DFT results

| Crystal | Symmetry | Case | Functional | Remark | Result |
|---|---|---|---|---|---|
| trigonal Zn2Cu2Sr3Sb4 | #164 | - | r²SCAN | - | volume 26.6 Å³/atom |
| cubic ScPd3(110)/rhombohedral barium titanate (11-20) interface | - | - | r²SCAN+rVV10 | this method failed a lab check: work of separation | work of separation 2.06 J/m² |
| monoclinic ZrCuAgTe3 | #12 | - | HSE06+SOC | - | undoped conductivity over relaxation time (300 K) 6.7e-05 ×10¹⁸ per Ω m s; undoped conductivity over relaxation time (600 K) 0.033 ×10¹⁸ per Ω m s; undoped conductivity over relaxation time (900 K) 0.32 ×10¹⁸ per Ω m s |
| monoclinic CdAg2SiS4 | #7 | - | r²SCAN | - | volume 22.3 Å³/atom |
| cubic PbMoTi2 | #225 | - | r²SCAN | - | net magnetic moment 0.00 μB/atom |
| alpha-VIr | Cmmm | -1.5% uniaxial strain along [100], other dimensions held | SevenNet-l3i5 (machine-learned potential) | doubtful: it relaxed to a cell whose proportions differ from the given one's by over 8% | lowest optical phonon at the zone centre (negative if imaginary) 38.76 cm⁻¹ |
| 6H-PbI2 | P3m1 | - | r²SCAN+rVV10 | - | hole mass (in the ab plane) 1.4 m_e; hole mass (along c) 0.86 m_e |
| hexagonal IrReB | #186 | - | r²SCAN | - | volume 11.9 Å³/atom |